Q: What does MACE-MPA-0 (machine-learned potential) give for omega-titanium?
A: The conventional cell volume is 51.01 Å³ and the number of atoms in the cell is 3.

Q: What does r2SCAN+rVV10 give for AgIn2AsSe2 (space group Cm, no. 8)?
A: The conventional cell volume (Z = 2) is 334.4 Å³ and the volume per atom is 27.87 Å³.

Task: estimate the DFT (PBEsol) result for Y6Al2C (space group Fm-3m).
Answer: conventional cell volume 882.1 Å³ and number of atoms in the cell 36

Q: What does r2SCAN-L give for Ta4Pd (space group Fmmm)?
A: The conventional cell volume is 350.9 Å³, the number of formula units Z is 4 and the volume per atom is 17.55 Å³.

Q: What does DFT (PBE) give for sodium yttrium fluoride (space group R-3m, no. 166)?
A: The conventional cell volume (hexagonal axes, Z = 3) is 261.7 Å³ and the volume per atom is 14.54 Å³.

Task: estimate the DFT-LDA result for hexagonal close-packed magnesium metal.
Answer: conventional cell volume (2 atoms) 43.22 Å³ and volume per atom 21.61 Å³

Q: What does DFT (r2SCAN) give for Lu7Pt16Cu8Be (space group P4/mmm)?
A: The conventional cell volume (Z = 1) is 500.8 Å³.

Task: estimate the DFT (r2SCAN) result for Pr2CuSi (space group P2_1/m, no. 11).
Answer: conventional cell volume (Z = 2) 199.4 Å³ and volume per atom 24.93 Å³

Task: estimate the r2SCAN+rVV10 result for Zn4Te3S (space group I-42m).
Answer: conventional cell volume 410.7 Å³, number of formula units Z 2 and volume per atom 25.67 Å³

Q: What does r2SCAN+rVV10 give for Zr(IO3)4 (space group P4/n, no. 85)?
A: The conventional cell volume (Z = 2) is 516.5 Å³.

Q: What does DFT (PBEsol) give for SrCa (space group P4/mmm, no. 123)?
A: The conventional cell volume is 92.10 Å³ and the number of formula units Z is 1.

Task: estimate the r2SCAN+U+rVV10 result for K2ScAlV8Si15O46 (space group P1, no. 1).
Answer: conventional cell volume (73 atoms) 1249 Å³ and volume per atom 17.11 Å³

Q: What does hybrid DFT (HSE06) give for Ca2CdO3 (space group P-3m1)?
A: The conventional cell volume is 81.55 Å³, the number of formula units Z is 1 and the volume per atom is 13.59 Å³.

Q: What does DFT-LDA give for NaHSe (space group P21/m)?
A: The conventional cell volume is 105.4 Å³, the number of formula units Z is 2 and the volume per atom is 17.56 Å³.

Task: estimate the DFT (PBEsol) result for LaIrGa3 (space group I4mm, no. 107).
Answer: conventional cell volume (10 atoms) 194.2 Å³

Task: estimate the DFT (PBEsol) result for Au2MgSiS4 (space group Pmn2_1, no. 31).
Answer: conventional cell volume (16 atoms) 333.1 Å³

Task: estimate the DFT (PBEsol) result for Ti5GeSi2 (space group I4/mcm, no. 140).
Answer: conventional cell volume (32 atoms) 484.8 Å³

Q: What does hybrid DFT (HSE06) give for Sn5SiN8 (space group Pm)?
A: The conventional cell volume is 213.3 Å³ and the number of formula units Z is 1.

Task: estimate the PET-OMat-S (machine-learned potential) result for Fe2Co (space group P-6m2, no. 187).
Answer: conventional cell volume (6 atoms) 60.83 Å³

Task: estimate the WC result for ScPd6PbGe (space group P-6, no. 174).
Answer: conventional cell volume (Z = 1) 146.4 Å³

Q: What does DFT (r2SCAN) give for Pt5PbP (space group P4/mmm, no. 123)?
A: The conventional cell volume is 115.2 Å³ and the number of formula units Z is 1.

Task: estimate the DFT (r2SCAN) result for Zn2SiGeP4 (space group Pc).
Answer: conventional cell volume (16 atoms) 310.3 Å³

Task: estimate the DFT (r2SCAN) result for NbMn2B4 (space group Immm, no. 71).
Answer: conventional cell volume 124.0 Å³ and number of atoms in the cell 14

Task: estimate the DFT (r2SCAN) result for BeIn2GeN4 (space group I-42m, no. 121).
Answer: conventional cell volume (16 atoms) 195.9 Å³

Task: estimate the r2SCAN+rVV10 result for GeSbSe (space group C2/m).
Answer: conventional cell volume (12 atoms) 339.8 Å³

Task: estimate the r2SCAN+rVV10 result for KPb2SbTe4 (space group R-3m, no. 166).
Answer: conventional cell volume (hexagonal axes, Z = 3) 839.0 Å³

Task: estimate the r2SCAN+rVV10 result for C14H13N3O3S (space group P2_1, no. 4).
Answer: conventional cell volume (68 atoms) 650.1 Å³

Task: estimate the r2SCAN+D3 result for alamosite (lead metasilicate).
Answer: conventional cell volume (Z = 12) 880.2 Å³

Task: estimate the DFT (PBEsol) result for NiCuIn4 (space group P4/mmm, no. 123).
Answer: conventional cell volume 118.3 Å³ and number of atoms in the cell 6

Q: What does Stillinger-Weber (force field) give for ordered Cd0.5Zn0.5Se0.5Te0.5 (space group P3m1, no. 156)?
A: The conventional cell volume is 112.3 Å³, the number of atoms in the cell is 4 and the volume per atom is 28.07 Å³.

Task: estimate the HSE06+D3 result for BaMgHgSb2 (space group Pnma).
Answer: conventional cell volume 595.0 Å³ and number of atoms in the cell 20

Task: estimate the DFT (r2SCAN) result for Ba3Si4P6 (space group P2_1/m, no. 11).
Answer: conventional cell volume 633.4 Å³ and number of atoms in the cell 26